Simulation summary

With PBEsol, we obtain for Lu2S3 [R-3c] a directional harmonic mean hole mass ⟨1/mh*⟩⁻¹ of 0.495 m0. Calculations on O₂SZn₃ [No. 36] (ε_biax = +1% in the (001) plane) with PBE yield a directional harmonic mean hole mass ⟨1/mh*⟩⁻¹ of 0.432 m0, a strain-induced change in total energy of 1.533 meV/atom and an average in-plane normal stress (+ tensile, − compressive) of 1.754 GPa. With PBEsol, we obtain for C₄PbSi₃ [No. 156] a directional harmonic mean hole mass ⟨1/mh*⟩⁻¹ of 0.586 m0, an isotropic shear modulus μ (Hill approximation) of 130.6 GPa, a Young's modulus (Voigt–Reuss–Hill average) of 315.2 GPa, an elastic stiffness constant C11 of 371.0 GPa and an elastic stiffness constant C12 of 94.72 GPa. Calculations on AlB₂N₂P [No. 119] (ε_biax = -1.2% in the (001) plane) with LDA yield a directional harmonic mean hole mass ⟨1/mh*⟩⁻¹ of 0.365 m0, a strain-induced change in total energy of 3.593 meV/atom and an average in-plane normal stress (+ tensile, − compressive) of -5.376 GPa. With RPBE, we obtain for B2AsSb [R3m] a directional harmonic mean hole mass ⟨1/mh*⟩⁻¹ of 0.216 m0. Calculations on a sheet of 2H-WTe2 [P63/mmc] (3 layers) with revTPSS yield a directional harmonic mean hole mass ⟨1/mh*⟩⁻¹ of 0.415 m0. Calculations on KPSn [No. 186] with rev-vdW-DF2 yield a directional harmonic mean hole mass ⟨1/mh*⟩⁻¹ of 0.373 m0, an isotropic shear modulus μ (Hill approximation) of 18.95 GPa, a Young's modulus (Voigt–Reuss–Hill average) of 46.51 GPa, an elastic stiffness constant C11 of 61.72 GPa and an elastic stiffness constant C12 of 17.03 GPa. Calculations on NaLi7Se4 [P-43m] with LDA yield a directional harmonic mean hole mass ⟨1/mh*⟩⁻¹ of 0.609 m0, a max. Γ phonon freq. (computed cell) of 467.6 cm^-1 and an energy of mixing ΔE_mix (reference states: Li₂Se and Na₂Se, both in space group Fm3̄m) of 22.39 meV/atom.